Formula  Space group  Method  Computed band gap [eV]
Sr3MoO6  R-3, rhombohedral  HSE06  3.92
PbInCl3  R-3, rhombohedral  HSE06  3.01